Computed values

Compound; Symmetry; Method; Remark; Result
WNi₂O₅; P1̄; r2SCAN+U; -; "cell volume V 168.3 Å³; number of atoms in the cell 16"
MnW17Se36; Amm2; HSE06+D3; -; "conventional cell volume (Z = 2) 2069 Å³; volume per atom 19.16 Å³"
NiVY₂O₆; R3̄; PBEsol; doubtful; "unit-cell volume (hexagonal axes, 30 atoms) 323.9 Å³; volume per atom 10.80 Å³"
SnAl₂O₅; Pnnm; HSE06; -; "volume of the unit cell 399.4 Å³; number of atoms in the cell 32; volume per atom 12.48 Å³"
YAlO3; Cm; PBE; -; "unit cell volume 253.1 Å³; number of atoms in the cell 20"
PtNi₂Pd₂Si₃; Pm; PBEsol; -; conventional cell volume (8 atoms) 108.3 Å³
RhFeCr; P6̄m2; r2SCAN; -; "unit cell volume 39.12 Å³; number of formula units Z 1"
Cu2PtSi; Pnma; r2SCAN; -; "cell volume 209.4 Å³; number of atoms in the cell 16"
Sr3Rh4Ge4; Immm; r2SCAN; -; unit cell volume (Z = 2) 461.3 Å³
Mg₃SbAs; Cmme; PET-OMat-S (machine-learned potential); -; "cell volume V 532.3 Å³; number of formula units Z 4"
boron monophosphide; P6₃/mmc; r2SCAN+rVV10; -; "volume of the conventional unit cell 64.57 Å³; number of atoms in the cell 4"
CdInPS; R3m; HSE06; -; "volume of the conventional unit cell (hexagonal axes) 307.3 Å³; number of formula units Z 3"
Zn₂Li₂AsP; P4̄m2; MACE-MPA-0 (machine-learned potential); -; "cell volume V 100.9 Å³; number of formula units Z 1; volume per atom 16.82 Å³"
Ti3Cd5B4; P-6m2; r2SCAN; -; unit cell volume (12 atoms) 171.5 Å³
Co3TeO8; P2/c; r2SCAN+U+rVV10; -; "cell volume 253.2 Å³; number of formula units Z 2; volume per atom 10.55 Å³"
Ni₄YSb₂; P4₂/mnm; PBEsol; -; "unit cell volume (14 atoms) 220.2 Å³; volume per atom 15.73 Å³"
AlRu₂Sc₂; Immm; PBEsol; -; "volume of the unit cell 172.0 Å³; number of atoms in the cell 10; volume per atom 17.20 Å³"
PtRhLaSi₂; P4/nmm; vdW-DF2; -; "unit cell volume 195.4 Å³; number of atoms in the cell 10"
FeUCl6; C2/m; r2SCAN+U+rVV10; -; "cell volume V 415.4 Å³; number of formula units Z 2"
Sn₇Cu₂Ba₃; Cmmm; r2SCAN; -; volume of the unit cell (24 atoms) 683.8 Å³
zinc tetracyanidoborate; P3̄m1; r2SCAN+rVV10; -; "unit cell volume 283.5 Å³; number of atoms in the cell 19; volume per atom 14.92 Å³"
IrRuTe₄; P2₁/c; r2SCAN; -; "unit-cell volume 269.9 Å³; number of formula units Z 2"
rocksalt vanadium(II) oxide; -; revPBE+D3; -; "unit-cell volume 73.12 Å³; number of formula units Z 4"
Nb2CN; P4/mmm; SCAN; -; "unit cell volume (Z = 1) 44.67 Å³; volume per atom 11.17 Å³"
anatase-type zirconium(IV) oxide; -; BLYP; -; "cell volume (Z = 4) 179.3 Å³; volume per atom 14.94 Å³"
TiHf₂Sb; P4/mmm; PET-OMat-S (machine-learned potential); -; unit cell volume (Z = 1) 82.92 Å³
SnZrSe₄; P2/m; r2SCAN+D3(BJ); -; "unit-cell volume 156.4 Å³; number of atoms in the cell 6; volume per atom 26.07 Å³"
AlAuZr; F4̄3m; WC; -; "unit-cell volume 245.4 Å³; number of atoms in the cell 12; volume per atom 20.45 Å³"
Al₃Zn₂Sc; P6/mmm; r2SCAN-L; -; unit-cell volume (6 atoms) 102.0 Å³
Sn₄Ni₂Co; C2/m; r2SCAN; -; "unit cell volume 246.8 Å³; number of formula units Z 2"
Hf₈PTe₇Se₃₂; C2/m; vdW-DF-cx; -; volume of the conventional unit cell (96 atoms) 2454 Å³
W₂TiTa₃C₃; P3m1; r2SCAN; -; "conventional cell volume 118.4 Å³; number of atoms in the cell 9"